Computed values

## Ag$_6$BaF$_{12}$ (space group R$\bar{3}$m), (01$\bar{1}$2) surface plane, outermost layer 2 F (out of AgF$_2$), subsurface Ag (out of AgF$_2$) and 2 F
r2SCAN meta-GGA results
outer atoms move out from slab middle (F): -0.28 Å

## Ni$_3$Co$_2$La (space group Pmma)
r2SCAN meta-GGA results
resistivity times mean free path along worst axis: 21.4 ×10⁻¹⁶ Ω m²
spin polarisation of current: 52 %

## InScMn$_2$O$_6$ (space group R3)
r2SCAN+U results
effective density of valence states at 300 K: 7.7e+19 per cm³
distance to the next valence band of its spin: 0.19 eV
distance to the valence top of the other spin: 2.04 eV

## TiCrPdO$_6$ (space group P4$_2$nm)
r2SCAN meta-GGA results
remark: without scattering by spins
lattice thermal conductivity along a at 300 K by the Boltzmann equation in r2SCAN: 6.05 W/(m K)
lattice thermal conductivity along b at 300 K by the Boltzmann equation in r2SCAN: 6.05 W/(m K)
lattice thermal conductivity along c at 300 K by the Boltzmann equation in r2SCAN: 4.83 W/(m K)
mean lattice thermal conductivity with one isotope of each element at 300 K by the Boltzmann equation in r2SCAN: 5.68 W/(m K)
lattice thermal conductivity in its best direction at 300 K by the Boltzmann equation in r2SCAN: 6.05 W/(m K)

## Cs$_3$AsSe$_4$ (space group Pnma), (001) surface plane, outermost layer Se, subsurface 2 Cs, from the bulk band edges
HSE06 hybrid DFT results
surface electron affinity: 2.18 eV

## Mn$_5$TeCl$_9$ (space group P2$_1$/c)
r2SCAN+rVV10 results
largest atomic moment: 4.40 μB
magnetisation: 0.00 T
lead of parallel spins over the best other order: -51 meV per magnetic atom

## IrPbCsH$_6$ (space group P3m1)
r2SCAN meta-GGA results
volume: 15.7 Å³/atom

## PdRb$_2$ClF$_2$Br (space group Amm2)
GGA-PBEsol results
remark: doubtful
hole mass (harmonic mean over directions): 1.977 m_e

## Sr4Sc4InGa3 (space group I4mm)
HSE06 hybrid DFT results
calculated band gap: 0.23 eV

## PdRhLa$_2$Ge$_4$ (space group Amm2), (110) surface plane, 4.6 Å film
optB88-vdW results
work function: 3.71 eV

## RbNaFe2Cl8 (space group C2/m)
r2SCAN+U+rVV10 results
energy above hull: 22 meV/atom
density: 2.40 g/cm³

## NbTiSe$_4$ (space group P2/m)
r2SCAN+rVV10 results
wavelength (dip in reflectance): 490 nm
reflectance (dip in reflectance): 23 %

## P-1 CaGe2O5(10-1) on I41/a BaMoO4(101)
r2SCAN+rVV10 with HSE06 band edges results
valence offset (film less substrate): 0.51 eV
conduction offset (film less substrate): -0.35 eV

## K$_3$Rb$_2$IO$_6$ (space group C2/m)
r2SCAN meta-GGA results
electron mass (at 11° from the normal to the ab plane): 0.47 m_e
electron mass (at 11° from a): 0.53 m_e
electron mass (along b): 0.56 m_e

## BaSr2F6 (space group I4/mmm), La on Sr's site, in the growth that favours it most
r2SCAN with HSE06 band edges results
remark: further charges may be stable
formation energy with Fermi level in mid gap: -2.90 eV

## Rh$_2$Sc$_3$Ge$_4$ (space group C2/m)
r2SCAN meta-GGA results
bulk modulus: 117 GPa

## C11H18O3 (space group P21)
r2SCAN+rVV10 results
formation energy: -0.28 eV/atom

## PbPtH$_6$ (space group R$\bar{3}$m)
PET-OMat-S (machine-learned potential) results
remark: without LO-TO splitting
highest zone-center phonon frequency: 2121 cm-1

## Tl$_2$SrSe$_2$O$_8$ (space group R$\bar{3}$m)
r2SCAN meta-GGA results
mean Bader basin volume (Tl): 26.5 Å³
mean Bader basin volume (Sr): 17.6 Å³
mean Bader basin volume (Se): 8.2 Å³
mean Bader basin volume (O): 15.7 Å³

## Ni$_2$CoY$_3$ (space group P4/mmm)
r2SCAN meta-GGA results
log moment slope with log volume: 1.30
hydrostatic bulk modulus: 83.8 GPa

## amorphous Ge$_{32}$Te$_{29}$S$_{39}$
r2SCAN meta-GGA results
remark: a learned potential made the glass
static dielectric constant: 12.231

## Ba$_2$P$_2$TeO$_9$ (space group P$\bar{1}$), at 300 K
r2SCAN meta-GGA results
lattice thermal conductivity within one 100 nm grain (a): 1.1 W/(m K)
lattice thermal conductivity within one 100 nm grain (b): 1.3 W/(m K)
lattice thermal conductivity within one 100 nm grain (c): 1.1 W/(m K)

## Cd$_2$ZrF$_8$·6H$_2$O (space group C2/c)
HSE06 hybrid DFT results
calculated band gap: 6.70 eV

## kutnahorite (CaMnC$_2$O$_6$)
r2SCAN+U results
rms displacement along one axis at 0 K (Ca): 0.050 Å
rms displacement along one axis at 0 K (Mn): 0.045 Å
rms displacement along one axis at 0 K (C): 0.052 Å
rms displacement along one axis at 0 K (O): 0.063 Å